Simulation summary

Calculations on orthorhombic Zn3(PO4)2 (space group Cmce) with DFT-r2SCAN yield a magnetic moment per atom of 0.00 μB/atom. Calculations on GaSiSe (space group R-3m) with r2SCAN+D4 yield a magnetic moment per atom of 0.00 μB/atom. Calculations on orthorhombic RuCo (space group Pmma) with r2SCAN+SOC yield a magnetic moment per atom of 0.75 μB/atom. Calculations on tetragonal NiTi2O6 (space group P4_2/mnm) with DFT-r2SCAN yield a magnetic moment per atom of 0.00 μB/atom. Calculations on orthorhombic Mn3As (space group Cmcm) with DFT-r2SCAN yield a magnetic moment per atom of 0.00 μB/atom. Calculations on trigonal ordered Mg0.25Zn0.75O (space group P3m1) with DFT-r2SCAN yield a magnetic moment per atom of 0.00 μB/atom. With DFT-HSE06, we obtain for MgCrF6 (space group P312) a magnetic moment per atom of 0.25 μB/atom. Calculations on triclinic ZrFe3Co3Ga6 (space group P-1) with DFT-r2SCAN (remark: the magnetic order is undecided) yield a magnetic moment per atom of 0.00 μB/atom.